DFT results

SrMnWO6 (space group P312)
functional: r²SCAN
volume of the conventional unit cell: 119.6 Å³
number of atoms in the cell: 9